compound & symmetry & case & theory & result \\
\hline
Ba4FeRe2O12 & C2/m, #12 & - & r²SCAN+U & b-axis hole mass mh,b 29 m0 \\
Hf2AuGa2 & P4/mbm & - & DFT (r2SCAN) & unscreened Drude plasma energy 2.75 eV; lowest principal unscreened plasma frequency 1.97 eV; position of the lowest plasmon resonance 15.05 eV; percentage of solar radiation absorbed by an opaque slab 49 %; T_vis of a 10 nm film 22 %; spectral width of the hyperbolic regime 0.10 eV \\
ZnC2O4N4H6 & Pc, #7 & - & hybrid DFT (HSE06) & calculated smallest direct gap 7.04 eV; calculated SOC-corrected band gap 6.90 eV \\
C15 ZrV2 & Fd-3m, #227 & - & DFT (r2SCAN) & formation energy 0.06 eV/atom \\
YAuSnS3 & Pnma, #62 & - & DFT (r2SCAN) & root-mean-square displacement of Y along one axis at 0 K 0.042 Å; root-mean-square displacement of Au along one axis at 0 K 0.041 Å; root-mean-square displacement of Sn along one axis at 0 K 0.044 Å; root-mean-square displacement of S along one axis at 0 K 0.053 Å \\
BaZn2GaAl & I-4m2 & - & DFT (r2SCAN) & absorptive part of the interband relative permittivity at 3 eV 13; absorptive part of the interband relative permittivity at 5 eV 6.2 \\
KAgF2 & Pmma, #51 & - & SevenNet-0 (machine-learned potential) & cell volume per atom 17.6 Å^3/atom \\
LaNiZn & P-62m, #189 & - & DFT (r2SCAN) & absolute value of the nuclear quadrupole coupling constant of zinc 7.06 MHz; highest nuclear quadrupole resonance frequency of zinc 2.06 MHz \\
BaAg2GeSe2S2 & C2, #5 & - & r²SCAN+rVV10 & silver electric field gradient (Vzz) 11.2 ×10²¹ V/m²; EFG asymmetry (Ag) 0.03; barium electric field gradient (Vzz) -2.48 ×10²¹ V/m²; EFG asymmetry (Ba) 0.23; absolute value of the nuclear quadrupole coupling constant of barium 14.2 MHz; highest nuclear quadrupole resonance frequency of barium 7.14 MHz \\
SnSi5 & P-1 & - & DFT (r2SCAN) & formation energy 0.06 eV/atom \\
ScCuSi & P-62m, #189 & neutral vacant silicon site (Vac_Si), site 1a at 0 0 0, Si-rich & DFT (r2SCAN) & E_f (unrelaxed) 2.85 eV; change in total magnetic moment 0.0 μB \\
K3UTe4 & P2/c, #13 & - & r²SCAN+rVV10 & occupied Te 5s band center relative to the valence band maximum -9.55 eV; occupation n_5p per Te atom 4.7; occupied Te 5p band center relative to the valence band maximum -1.08 eV \\
CdCl2(0001) [R-3m]/BiOI(001) [P4/nmm] interface & - & - & r²SCAN+rVV10 with HSE06 band edges & valence band discontinuity ΔEv (positive if higher in CdCl2) -1.91 eV; conduction band discontinuity ΔEc (positive if higher in CdCl2) 0.942 eV \\
Ti2CoAl3 & R-3m, #166 & - & SevenNet-l3i5 (machine-learned potential) & formation energy -0.47 eV/atom \\
Hf5NbN6 & C2/m, #12 & - & DFT (r2SCAN) & worst-axis resistivity scaling figure of merit ρ0 × λ 13.5 ×10⁻¹⁶ Ω m² \\
MgMnGa2O6 & R3 & at 300 K & r²SCAN+U & 50% quantile of the κL-weighted phonon frequency distribution 82 cm-1; 90% quantile of the κL-weighted phonon frequency distribution 156 cm-1 \\